Calculated properties

1. AgMg₂Ca [Cmcm]: r²SCAN free-carrier plasma frequency 4.97 eV, root-mean-square Fermi velocity 6.76 ×10⁵ m/s, ρλ 14.6 ×10⁻¹⁶ Ω m², ωp,min 3.98 eV, plasma frequency along the direction where it is highest 5.41 eV, resistivity scaling figure of merit ρλ for the best axis 12.5 ×10⁻¹⁶ Ω m²